Within r²SCAN, ZnAlAsSe (No. 160) (remark: signs depend on the cell's orientation) is found to have a piezoelectric polarisation per unit strain, e15 of 0.05 C m⁻², a piezoelectric polarisation per unit strain, e22 of 0.05 C m⁻², a piezoelectric polarisation per unit strain, e31 of 0.09 C m⁻² and a piezoelectric polarisation per unit strain, e33 of 0.07 C m⁻².
YAgSeS (P21) was studied in r²SCAN (remark: signs depend on the cell's orientation), where its piezoelectric polarisation per unit strain, e14 equals 0.36 C m⁻², its piezoelectric polarisation per unit strain, e16 equals -0.01 C m⁻², its piezoelectric polarisation per unit strain, e21 equals -0.03 C m⁻², its piezoelectric polarisation per unit strain, e22 equals -0.04 C m⁻², its piezoelectric polarisation per unit strain, e23 equals 0.18 C m⁻² and its piezoelectric polarisation per unit strain, e25 equals -0.08 C m⁻².
Within r²SCAN, K3B6O10Cl (No. 160) (remark: signs depend on the cell's orientation) is found to have a piezoelectric polarisation per unit strain, e15 of -0.08 C m⁻², a piezoelectric polarisation per unit strain, e22 of -0.02 C m⁻², a piezoelectric polarisation per unit strain, e31 of -0.07 C m⁻² and a piezoelectric polarisation per unit strain, e33 of 0.31 C m⁻².
BaGeTeO6 (P-6c2) was studied in r²SCAN (remark: signs depend on the cell's orientation), where its piezoelectric polarisation per unit strain, e22 equals -0.09 C m⁻².
LaY3Sc4O12 (No. 6) was studied in r²SCAN (remark: signs depend on the cell's orientation), where its piezoelectric polarisation per unit strain, e11 equals -0.26 C m⁻², its piezoelectric polarisation per unit strain, e12 equals -0.06 C m⁻², its piezoelectric polarisation per unit strain, e13 equals 0.06 C m⁻², its piezoelectric polarisation per unit strain, e15 equals 0.19 C m⁻², its piezoelectric polarisation per unit strain, e24 equals 0.26 C m⁻² and its piezoelectric polarisation per unit strain, e26 equals -0.30 C m⁻².
HgCdTe2 (No. 31) was studied in r2SCAN+rVV10 and r2SCAN (remark: signs depend on the cell's orientation), where its piezoelectric polarisation per unit strain, e15 equals -0.07 C m⁻², its piezoelectric polarisation per unit strain, e24 equals -0.06 C m⁻², its piezoelectric polarisation per unit strain, e31 equals -0.12 C m⁻², its piezoelectric polarisation per unit strain, e32 equals -0.11 C m⁻² and its piezoelectric polarisation per unit strain, e33 equals 0.09 C m⁻².
LiZnPS4 (No. 82) was studied in r²SCAN (remark: signs depend on the cell's orientation), where its piezoelectric polarisation per unit strain, e14 equals -0.02 C m⁻², its piezoelectric polarisation per unit strain, e15 equals -0.03 C m⁻², its piezoelectric polarisation per unit strain, e31 equals -0.01 C m⁻² and its piezoelectric polarisation per unit strain, e36 equals -0.22 C m⁻².
Within r²SCAN, ekanite (Ca2ThSi8O20) (remark: signs depend on the cell's orientation) is found to have a piezoelectric polarisation per unit strain, e14 of 0.11 C m⁻².